First-principles data

We ran r2SCAN+rVV10 on Ba4InN (Cmcm, #63) and found that its overall nucleus-to-nucleus thickness of the 2D sheet is 7.63 Å, its bulk interlayer spacing is 10.45 Å and its closest interlayer contact distance is 4.11 Å.
We ran DFT (r2SCAN) on BaBOF3 (P21/c, #14) and found that its avg. on-site spring constant k of Ba is 101 N/m, its avg. on-site spring constant k of B is 542 N/m, its avg. on-site spring constant k of O is 439 N/m and its avg. on-site spring constant k of F is 144 N/m.